Computed values

Task: estimate the r2SCAN result for Sr6YSc(BO3)6 (space group R-3).
Answer: magnetic moment per formula unit 0.00 μB

Task: estimate the r2SCAN result for Fe4O5 (space group Cmcm, no. 63) (remark: the magnetic order is undecided).
Answer: total spin moment per formula unit 4.37 μB

Q: What does r2SCAN+rVV10 give for InGeTe2 (space group P21/c, no. 14)?
A: The magnetic moment is 0.00 μB/formula unit.

Task: estimate the r2SCAN+U result for Rb2CrO3 (space group C2/c) (remark: the magnetic order is undecided).
Answer: total spin moment 2.00 μB per formula unit

Q: What does r2SCAN+rVV10 give for CsEuScF7 (space group Cmcm, no. 63) (remark: the magnetic order is undecided)?
A: The net magnetic moment is 6.0 μB/formula unit.

Task: estimate the r2SCAN+rVV10 result for SnReSe4 (space group P2/m, no. 10) (remark: doubtful: the run may have ended in a false, metastable or unconverged electronic or spin state; another spin order may be lower).
Answer: magnetic moment 1.36 μB per formula unit

Task: estimate the r2SCAN+rVV10 result for Ca5PuTe6 (space group C2/m, no. 12).
Answer: total magnetic moment 5.91 μB per formula unit

Q: What does r2SCAN give for Gd2B (space group R-3m, no. 166) (remark: another spin order may be lower)?
A: The total moment μ_tot is 16.09 μB per formula unit.

Q: What does r2SCAN+rVV10 give for BiSc2F3 (space group Cmcm, no. 63)?
A: The magnetic moment is 0.00 μB/formula unit.

Task: estimate the PBE result for L12 FeNi3 (space group Pm-3m, no. 221).
Answer: total spin moment 4.81 μB/formula unit

Q: What does r2SCAN give for AgMgAlF6 (space group P42/mmc, no. 131)?
A: The magnetic moment is 0.00 μB/formula unit.

Q: What does r2SCAN give for Ce4NiSb4 (space group I-42m) (remark: the magnetic order is undecided)?
A: The total magnetic moment per formula unit is 3.91 μB.

Task: estimate the PBE result for Hf2Au (space group I4/mmm, no. 139).
Answer: net moment 0.00 μB/formula unit

Task: estimate the r2SCAN result for Ta5GeB2 (space group I4/mcm).
Answer: magnetic moment 0.00 μB/formula unit

Q: What does r2SCAN give for Mn2Co3Al (space group Cmmm)?
A: The total moment μ_tot is 8.06 μB per formula unit.

Q: What does r2SCAN give for Rb2LiLuSb2 (space group Ibam, no. 72)?
A: The total magnetic moment is 0.00 μB/formula unit.

Task: estimate the r2SCAN result for LiAgZn4Al2O8 (space group Pm, no. 6).
Answer: net magnetic moment 0.00 μB/formula unit

Task: estimate the HSE06 result for CuRuCo4Ni4 (space group P2/m) (remark: doubtful: the cell isn't fully relaxed; another spin order may be lower).
Answer: total magnetic moment per formula unit 11.83 μB

Task: estimate the HISS result for CrMg3 (space group I4/mmm, no. 139) (remark: another spin order may be lower).
Answer: total magnetic moment per formula unit 4.58 μB

Q: What does vdW-DF-cx give for V4Ni4SnSi3 (space group P-43m, no. 215) (remark: another spin order may be lower)?
A: The total magnetic moment is 3.82 μB/formula unit.

Q: What does r2SCAN give for Fe5Ir4 (space group I4/mmm)?
A: The total spin moment per formula unit is 0.00 μB.

Task: estimate the r2SCAN+rVV10 result for PbEuTe2 (space group P4/mmm, no. 123).
Answer: total moment μ_tot 0.00 μB per formula unit

Q: What does r2SCAN give for hexagonal ZrO?
A: The magnetic moment is 0.00 μB per formula unit.

Q: What does PBEsol give for Ti2BiAlO6 (space group R3) (remark: another spin order may be lower)?
A: The magnetic moment is 1.48 μB/formula unit.

Q: What does r2SCAN give for Fe2Be3Ga (space group R-3m, no. 166)?
A: The total magnetic moment is 4.96 μB per formula unit.

Q: What does r2SCAN give for Co5Al4Si (space group P4/mmm, no. 123) (remark: the magnetic order is undecided)?
A: The net moment is 1.70 μB/formula unit.

Task: estimate the HSE06+D3 result for Na6OSe2 (space group I4/mmm, no. 139).
Answer: net magnetic moment 0.00 μB/formula unit

Task: estimate the r2SCAN result for CaZnB2 (space group R3m, no. 160).
Answer: net moment per formula unit 0.00 μB

Task: estimate the r2SCAN+rVV10 result for Hg2PdSb2F18 (space group P-3).
Answer: total spin moment per formula unit 0.00 μB

Task: estimate the MS-PBEl result for CrTiSiC3 (space group P3m1, no. 156) (remark: another spin order may be lower).
Answer: total magnetic moment 2.00 μB per formula unit

Task: estimate the r2SCAN+D4 result for Ga4TeSe3 (space group P3m1, no. 156).
Answer: magnetic moment 0.00 μB per formula unit

Task: estimate the r2SCAN result for Ca4AuSi3 (space group Amm2, no. 38).
Answer: total magnetic moment per formula unit 0.00 μB